Crystal & Symmetry & Theory & Refractive index at long wavelengths & Electronic permittivity & Refractive index at 589 nm & Birefringence at long wavelengths & Birefringence at 589 nm & Abbe number \\
\hline
WMnLi$_{2}$O$_{6}$ & R3 & r2SCAN+U shifted to the HSE06 gap & 2.50 & 6.25 & 2.70 & 0.067 & 0.100 & 8.3 \\